Calculated properties

crystal	symmetry	theory	result
In2MgY4	#166	r²SCAN	Y 4d partial density of states at the Fermi level per eV per Y atom 0.74; In 5s partial density of states at the Fermi level per eV per In atom 0.005; In 5p partial density of states at the Fermi level per eV per In atom 0.059
RuRhGa2	Fm-3m	r²SCAN	Ru 4d partial density of states at the Fermi level per eV per Ru atom 0.49; Rh 4d partial density of states at the Fermi level per eV per Rh atom 0.24; Ga 4s partial density of states at the Fermi level per eV per Ga atom 0.018; Ga 4p partial density of states at the Fermi level per eV per Ga atom 0.095
CuFeMg4La2	#38	r²SCAN	La 5d partial density of states at the Fermi level per eV per La atom 0.91; La 4f partial density of states at the Fermi level per eV per La atom 0.11; Fe 3d partial density of states at the Fermi level per eV per Fe atom 0.96; Cu 3d partial density of states at the Fermi level per eV per Cu atom 0.050
GaIn4Zr5	#123	r²SCAN	Zr 4d partial density of states at the Fermi level per eV per Zr atom 0.85; In 5s partial density of states at the Fermi level per eV per In atom 0.026; In 5p partial density of states at the Fermi level per eV per In atom 0.16; Ga 4s partial density of states at the Fermi level per eV per Ga atom 0.035; Ga 4p partial density of states at the Fermi level per eV per Ga atom 0.20
PtRh2Y4	#166	r²SCAN	Y 4d partial density of states at the Fermi level per eV per Y atom 0.44; Rh 4d partial density of states at the Fermi level per eV per Rh atom 0.18; Pt 5d partial density of states at the Fermi level per eV per Pt atom 0.068
Ga3ZnPd4Ba2	#115	r²SCAN	Ba 5d partial density of states at the Fermi level per eV per Ba atom 0.53; Pd 4d partial density of states at the Fermi level per eV per Pd atom 0.22; Zn 3d partial density of states at the Fermi level per eV per Zn atom 0.007; Ga 4s partial density of states at the Fermi level per eV per Ga atom 0.082; Ga 4p partial density of states at the Fermi level per eV per Ga atom 0.70
Al9Co3Y2	#15	r²SCAN	Y 4d partial density of states at the Fermi level per eV per Y atom 0.61; Co 3d partial density of states at the Fermi level per eV per Co atom 0.71; Al 3p partial density of states at the Fermi level per eV per Al atom 0.21
Ca10Ge6F	#121	r²SCAN	Ca 3d partial density of states at the Fermi level per eV per Ca atom 0.46; Ge 4s partial density of states at the Fermi level per eV per Ge atom 0.003; Ge 4p partial density of states at the Fermi level per eV per Ge atom 1.16; F 2p partial density of states at the Fermi level per eV per F atom 0.012
TaIn2F8	#2	r²SCAN+rVV10	In 5s partial density of states at the Fermi level per eV per In atom 0.55; In 5p partial density of states at the Fermi level per eV per In atom 0.095; Ta 5d partial density of states at the Fermi level per eV per Ta atom 0.062; F 2p partial density of states at the Fermi level per eV per F atom 0.032
Sn2Rh4Mg	#166	r²SCAN	Rh 4d partial density of states at the Fermi level per eV per Rh atom 0.48; Sn 5s partial density of states at the Fermi level per eV per Sn atom 0.043; Sn 5p partial density of states at the Fermi level per eV per Sn atom 0.18
Sc4C2Sb	Cmcm	r²SCAN	Sc 3d partial density of states at the Fermi level per eV per Sc atom 0.45; C 2p partial density of states at the Fermi level per eV per C atom 0.040; Sb 5s partial density of states at the Fermi level per eV per Sb atom 0.003; Sb 5p partial density of states at the Fermi level per eV per Sb atom 0.23
MnPd2Si	#63	r²SCAN	Pd 4d partial density of states at the Fermi level per eV per Pd atom 0.13; Mn 3d partial density of states at the Fermi level per eV per Mn atom 0.21; Si 3p partial density of states at the Fermi level per eV per Si atom 0.30
GdEuLiS3	#12	r²SCAN	Eu 5d partial density of states at the Fermi level per eV per Eu atom 0.012; Eu 4f partial density of states at the Fermi level per eV per Eu atom 1.29; Gd 5d partial density of states at the Fermi level per eV per Gd atom 0.012; Gd 4f partial density of states at the Fermi level per eV per Gd atom 0.002; S 3p partial density of states at the Fermi level per eV per S atom 0.007
BaTi12S16	Cm	r²SCAN	Ba 5d partial density of states at the Fermi level per eV per Ba atom 0.070; Ti 3d partial density of states at the Fermi level per eV per Ti atom 0.97; S 3p partial density of states at the Fermi level per eV per S atom 0.071
RuCoBaAs2	#119	r²SCAN	Ba 5d partial density of states at the Fermi level per eV per Ba atom 0.49; Co 3d partial density of states at the Fermi level per eV per Co atom 0.55; Ru 4d partial density of states at the Fermi level per eV per Ru atom 0.47; As 4s partial density of states at the Fermi level per eV per As atom 0.021; As 4p partial density of states at the Fermi level per eV per As atom 0.21
BiPd4	#74	r²SCAN	Pd 4d partial density of states at the Fermi level per eV per Pd atom 0.71; Bi 6s partial density of states at the Fermi level per eV per Bi atom 0.13; Bi 6p partial density of states at the Fermi level per eV per Bi atom 0.68
V3Fe	Fm-3m	r²SCAN	V 3d partial density of states at the Fermi level per eV per V atom 0.62; Fe 3d partial density of states at the Fermi level per eV per Fe atom 0.36
Cr3GaZn2Te8	#166	r²SCAN+rVV10	Zn 3d partial density of states at the Fermi level per eV per Zn atom 0.001; Ga 4s partial density of states at the Fermi level per eV per Ga atom 0.004; Ga 4p partial density of states at the Fermi level per eV per Ga atom 0.003; Cr 3d partial density of states at the Fermi level per eV per Cr atom 0.002; Te 5s partial density of states at the Fermi level per eV per Te atom 0.00; Te 5p partial density of states at the Fermi level per eV per Te atom 0.024
HfTi4N4	I4/m	r²SCAN	Hf 5d partial density of states at the Fermi level per eV per Hf atom 0.66; Ti 3d partial density of states at the Fermi level per eV per Ti atom 0.77; N 2p partial density of states at the Fermi level per eV per N atom 0.11
SnAl3In2Ba5	#187	r²SCAN	Ba 5d partial density of states at the Fermi level per eV per Ba atom 0.29; In 5s partial density of states at the Fermi level per eV per In atom 0.028; In 5p partial density of states at the Fermi level per eV per In atom 0.50; Al 3p partial density of states at the Fermi level per eV per Al atom 0.27; Sn 5s partial density of states at the Fermi level per eV per Sn atom 0.005; Sn 5p partial density of states at the Fermi level per eV per Sn atom 0.38
Sn7Te10	#166	r²SCAN+rVV10	Sn 5s partial density of states at the Fermi level per eV per Sn atom 0.28; Sn 5p partial density of states at the Fermi level per eV per Sn atom 0.11; Te 5s partial density of states at the Fermi level per eV per Te atom 0.011; Te 5p partial density of states at the Fermi level per eV per Te atom 0.51
Nb3HfS6	#182	r²SCAN	Hf 5d partial density of states at the Fermi level per eV per Hf atom 1.88; Nb 4d partial density of states at the Fermi level per eV per Nb atom 0.40; S 3p partial density of states at the Fermi level per eV per S atom 0.049
Zn6Zr5Y	#71	r²SCAN	Y 4d partial density of states at the Fermi level per eV per Y atom 0.82; Zr 4d partial density of states at the Fermi level per eV per Zr atom 0.88; Zn 3d partial density of states at the Fermi level per eV per Zn atom 0.010
Zn7Mg12Sr2	#174	r²SCAN	Sr 4d partial density of states at the Fermi level per eV per Sr atom 0.80; Zn 3d partial density of states at the Fermi level per eV per Zn atom 0.004
Al3Ga4InLa2	#115	r²SCAN	La 5d partial density of states at the Fermi level per eV per La atom 0.63; La 4f partial density of states at the Fermi level per eV per La atom 0.16; In 5s partial density of states at the Fermi level per eV per In atom 0.079; In 5p partial density of states at the Fermi level per eV per In atom 0.14; Ga 4s partial density of states at the Fermi level per eV per Ga atom 0.073; Ga 4p partial density of states at the Fermi level per eV per Ga atom 0.16
rock-salt YbAs	-	r²SCAN	Yb 5d partial density of states at the Fermi level per eV per Yb atom 0.27; Yb 4f partial density of states at the Fermi level per eV per Yb atom 3.56; As 4s partial density of states at the Fermi level per eV per As atom 0.011; As 4p partial density of states at the Fermi level per eV per As atom 0.66
PtPdIr	#156	r²SCAN	Ir 5d partial density of states at the Fermi level per eV per Ir atom 1.87; Pd 4d partial density of states at the Fermi level per eV per Pd atom 1.17; Pt 5d partial density of states at the Fermi level per eV per Pt atom 1.32
Y5RuPt2	Pbam	r²SCAN	Y 4d partial density of states at the Fermi level per eV per Y atom 0.65; Ru 4d partial density of states at the Fermi level per eV per Ru atom 0.11; Pt 5d partial density of states at the Fermi level per eV per Pt atom 0.11
Ru9WV2	#160	r²SCAN	V 3d partial density of states at the Fermi level per eV per V atom 1.10; W 5d partial density of states at the Fermi level per eV per W atom 0.62; Ru 4d partial density of states at the Fermi level per eV per Ru atom 0.97
omega-phase Nb	-	r²SCAN	Nb 4d partial density of states at the Fermi level per eV per Nb atom 0.79
LiZrP	I4/mmm	r²SCAN	Zr 4d partial density of states at the Fermi level per eV per Zr atom 0.85; P 3p partial density of states at the Fermi level per eV per P atom 0.13
SnNi9Sc2	#123	r²SCAN	Sc 3d partial density of states at the Fermi level per eV per Sc atom 0.14; Ni 3d partial density of states at the Fermi level per eV per Ni atom 0.85; Sn 5s partial density of states at the Fermi level per eV per Sn atom 0.028; Sn 5p partial density of states at the Fermi level per eV per Sn atom 0.12